Calculated properties

| Compound | Space group | System | Functional | Remark | Result |
|---|---|---|---|---|---|
| Cu2HgGeSe2S2 | C2, No. 5 | Sb on the Ge site (Sb_Ge) | r2SCAN with HSE06 band edges | - | (+/0) defect level above the top of the valence band 0.75 eV; (+/0) defect level below the bottom of the conduction band 0.01 eV |
| Ba4In2Te2Se5 | P4/mbm | In vacancy | HSE | - | (3+/+) defect level above the top of the valence band 0.21 eV; (3+/+) defect level below the bottom of the conduction band 2.45 eV; (+/-) defect level above the top of the valence band 0.94 eV; (+/-) defect level below the bottom of the conduction band 1.72 eV; (-/3-) defect level above the top of the valence band 1.51 eV; (-/3-) defect level below the bottom of the conduction band 1.15 eV |
| 2H delafossite YCuO2 | - | Mg on the Cu site (Mg_Cu) | HSE | - | (+/0) defect level above the top of the valence band 2.55 eV; (+/0) defect level below the bottom of the conduction band 1.39 eV; (0/-) defect level above the top of the valence band 2.66 eV; (0/-) defect level below the bottom of the conduction band 1.29 eV; (-/3-) defect level above the top of the valence band 3.54 eV; (-/3-) defect level below the bottom of the conduction band 0.41 eV |
| trirutile-type magnesium bismuthate | - | interstitial H (H_i) | HSE | - | (+/0) defect level above the top of the valence band 1.02 eV; (+/0) defect level below the bottom of the conduction band 0.01 eV |
| Ag2GaAlSe4 | I-4, No. 82 | Ni on the Ga site (Ni_Ga) | HSE | - | (0/-) defect level above the top of the valence band 0.36 eV; (0/-) defect level below the bottom of the conduction band 1.53 eV |
| MoSeS (molybdenum sulfoselenide) | P-6m2, No. 187 | Pm on the Mo site (Pm_Mo), site 1a at 0 0 0 | HSE | further charges may be stable; 4f levels left out | (0/-) defect level above the top of the valence band 0.08 eV; (0/-) defect level below the bottom of the conduction band 0.91 eV |
| YBS3O12 | C2/c, No. 15 | Zr on the Y site (Zr_Y) | r2SCAN with HSE06 band edges | - | (+/0) defect level above the top of the valence band 4.55 eV; (+/0) defect level below the bottom of the conduction band 3.01 eV; (0/-) defect level above the top of the valence band 7.41 eV |
| CaGa2S4 | Fddd | Li on Ca's site, site 8b at 0.12 0.12 0.62 | DD-RSH-CAM | further charges may be stable | (+/0) defect level above the top of the valence band 0.50 eV; (+/0) defect level below the bottom of the conduction band 4.19 eV; (0/-) defect level above the top of the valence band 0.62 eV; (0/-) defect level below the bottom of the conduction band 4.07 eV |
| InGaZnO4 | P2/m | N on O's site next to Sn on In's site, an ordered alloy | r²SCAN | - | (+/0) defect level above the top of the valence band 0.23 eV |
| GaP (gallium monophosphide) | - | Ga-on-P antisite defect (Ga_P) | r2SCAN with HSE06 band edges | - | (-/2-) defect level above the top of the valence band 1.40 eV; (-/2-) defect level below the bottom of the conduction band 0.86 eV |
| Ba2ScO3F | I4mm | F vacancy | r2SCAN with HSE06 band edges | - | (+/0) defect level above the top of the valence band 3.14 eV; (+/0) defect level below the bottom of the conduction band 1.90 eV; (0/-) defect level above the top of the valence band 4.46 eV; (0/-) defect level below the bottom of the conduction band 0.58 eV |
| Ba2MgB6O12 | R-3, No. 148 | Li on the Mg site (Li_Mg) | r2SCAN with HSE06 band edges | further charges may be stable | (0/-) defect level above the top of the valence band 1.71 eV; (0/-) defect level below the bottom of the conduction band 5.48 eV |
| Ba2WO3F4 | Cc, No. 9 | S on the F site (S_F), site 4a at 0.46 0.17 0.19 | r2SCAN with HSE06 band edges | further charges may be stable | (3+/+) defect level above the top of the valence band 2.36 eV; (3+/+) defect level below the bottom of the conduction band 2.93 eV |
| RhGeTe3 | R-3 | I on Te's site | DD-RSH-CAM | - | (+/0) defect level above the top of the valence band 0.51 eV; (+/0) defect level below the bottom of the conduction band 0.01 eV |
| ordered Hf0.75Zr0.25O2 | I-42m, No. 121 | O vacancy (V_O), site 8i at 0.25 0.25 0.35 | r2SCAN with HSE06 band edges | further charges may be stable | (2+/0) defect level above the top of the valence band 4.56 eV; (2+/0) defect level below the bottom of the conduction band 1.59 eV |
| ZnMoTeO6 | P21212, No. 18 | N on the O site (N_O), site 4c at 0.24 0.18 0.21 | r2SCAN+rVV10 with HSE06 band edges | further charges may be stable | (3+/+) defect level above the top of the valence band 1.12 eV; (3+/+) defect level below the bottom of the conduction band 3.01 eV; (+/0) defect level above the top of the valence band 1.26 eV; (+/0) defect level below the bottom of the conduction band 2.87 eV; (0/-) defect level above the top of the valence band 1.33 eV; (0/-) defect level below the bottom of the conduction band 2.80 eV |
| Ca4TiN4 | P-1, No. 2 | N vacancy (V_N), site 2i at 0.03 0.29 0.89 | HSE | further charges may be stable | (3+/+) defect level above the top of the valence band 0.85 eV; (3+/+) defect level below the bottom of the conduction band 1.63 eV; (+/0) defect level above the top of the valence band 2.39 eV; (+/0) defect level below the bottom of the conduction band 0.09 eV |
| BaLaAgSe2S | Cmcm, No. 63 | Zr on the La site (Zr_La) | HSE | further charges may be stable | (+/0) defect level above the top of the valence band 2.00 eV; (+/0) defect level below the bottom of the conduction band 0.31 eV |
| PtF4 (platinum(IV) fluoride) | Fdd2, No. 43 | interstitial Li (Li_i) | HSE | - | (+/0) defect level above the top of the valence band 2.33 eV; (+/0) defect level below the bottom of the conduction band 1.10 eV |
| tetradymite-type Sb2Te2Se | R-3m, No. 166 | interstitial H (H_i) | r2SCAN+rVV10 with HSE06 band edges | - | (+/0) defect level above the top of the valence band 0.34 eV; (+/0) defect level below the bottom of the conduction band 0.00 eV |
| K3AlAs2 | P-1, No. 2 | Al vacancy (V_Al), site 2i at 0.43 0.28 0.08 | r2SCAN+rVV10 with HSE06 band edges | further charges may be stable | (+/-) defect level above the top of the valence band 0.56 eV; (+/-) defect level below the bottom of the conduction band 0.59 eV; (-/2-) defect level above the top of the valence band 1.07 eV; (-/2-) defect level below the bottom of the conduction band 0.08 eV |
| amorphous WO3 | - | Ti on W's site, mean over sites | r²SCAN | the same calculation in HSE06 failed its lab check; a learned potential made the glass | (0/-) defect level above the top of the valence band 1.21 eV; (-/2-) defect level above the top of the valence band 0.51 eV; (2-/3-) defect level above the top of the valence band 2.77 eV; (0/2-) defect level above the top of the valence band 0.86 eV |
| WMoS4 | Amm2 | Re on W's site | r2SCAN+rVV10 with HSE06 band edges | - | (+/0) defect level above the top of the valence band 1.15 eV; (+/0) defect level below the bottom of the conduction band 0.39 eV; (0/-) defect level above the top of the valence band 1.51 eV; (0/-) defect level below the bottom of the conduction band 0.02 eV |
| tetragonal PbTiO3 | P4mm | interstitial H | DD-RSH-CAM | - | (+/0) defect level above the top of the valence band 2.78 eV; (+/0) defect level below the bottom of the conduction band 1.07 eV; (0/-) defect level above the top of the valence band 3.68 eV; (0/-) defect level below the bottom of the conduction band 0.17 eV |